Computed values

* orthorhombic Ga₂InBaGe in Imm2, no. 44: HSEsol unit-cell volume 238.4 Å³, number of atoms in the cell 10
* monoclinic InYSi₂O₇ in C2, no. 5: MACE-MPA-0 (machine-learned potential) unit-cell volume (22 atoms) 284.0 Å³, volume per atom 12.91 Å³
* trigonal LiSbSe₂ in P-3m1, no. 164: r2SCAN+rVV10 unit-cell volume (4 atoms) 92.00 Å³, volume per atom 23.00 Å³
* tetragonal InPtMg₅ in P4/mmm, no. 123: r2SCAN meta-GGA unit-cell volume 146.7 Å³, number of atoms in the cell 7